MACE-MPA-0 (machine-learned potential) run on Cd4HgTe5 [R3m, No. 160] finished: lowest zone-centre optic mode frequency (negative when imaginary) = 18.62 cm-1
PET-OMAD-S (machine-learned potential) run on HfIrSb [F-43m, No. 216], on the lattice of TiIrSb finished: lowest zone-centre optic mode frequency (negative when imaginary) = 182.1 cm-1
PET-OMat-S (machine-learned potential) run on Ga2AlB2P5 [R3m, No. 160], on the lattice of Ga2AlB2As5 finished: lowest zone-centre optic mode frequency (negative when imaginary) = 66.42 cm-1
DFT (PBEsol) run on NaYAs2O7 [C2, No. 5], -2% uniaxial strain along [100] finished: lowest zone-centre optic mode frequency (negative when imaginary) = 38.25 cm-1, mean clamped-ion dielectric constant = 3.137, directionally averaged long-wavelength refractive index = 1.771
MACE-MPA-0 (machine-learned potential) run on Sc6GeC [P2/m, No. 10] finished: lowest zone-centre optic mode frequency (negative when imaginary) = 40.15 cm-1
rVV10 run on germanium(II) bromide [P2_12_12_1, No. 19] finished: lowest zone-centre optic mode frequency (negative when imaginary) = 14.79 cm-1
DFT (PBEsol) run on silver monochloride [P6_3/mmc, No. 194] finished: lowest zone-centre optic mode frequency (negative when imaginary) = -65.18 cm-1
DFT (PBEsol) run on InAl3P2Sb2 [C2] finished: lowest zone-centre optic mode frequency (negative when imaginary) = 66.05 cm-1
PET-OMAD-S (machine-learned potential) run on ZrSi3Ge4 [R3m, No. 160] finished: lowest zone-centre optic mode frequency (negative when imaginary) = -30.15 cm-1
DFT (PBEsol) run on Ru6Al5Si [Cmmm] finished: lowest zone-centre optic mode frequency (negative when imaginary) = 122.9 cm-1
DFT (PBEsol) run on BaLa2Se3 [P-3m1, No. 164], +2.4% shear strain between [11-20] and [0001] finished: lowest zone-centre optic mode frequency (negative when imaginary) = 71.83 cm-1
r2SCAN meta-GGA run on LaMnFeSn2 [I-4m2, No. 119] (remark: not the ground state) finished: lowest zone-centre optic mode frequency (negative when imaginary) = -37.63 cm-1